Simulation summary

Formula  Space group  Case  Method  Lowest zone-centre optic mode frequency (negative when imaginary) [cm^-1]  Mean linear thermal expansivity at 300 K [10⁻⁶/K]  Grüneisen γ(300 K)  Cp at 300 K [J/(mol K)]  Entropy at 298.15 K [J/(mol K)]  experimental value
wurtzite zinc monoxide (ZnO)  P63mc  at p = 4 GPa  GGA-PBEsol  82.66  1.745  0.301  39.60  44.82  ZnO (P63mc) at ambient pressure: linear thermal expansion coefficient 3 10⁻⁶/K (ceramic, 298 K, 0.5% porosity); ZnO (hexagonal, P63mc) at ambient pressure: standard entropy 44 J/(mol K); ZnO (wurtzite, P63mc) at ambient pressure: heat capacity 40.26 J/(mol K) (298 K); ZnO (zincite, P63mc) at ambient pressure: Grüneisen parameter 0.814 (298 K)
CdZnTe2  R3m  -  GGA-PBEsol  33.41  7.360  0.763  97.36  176.72  -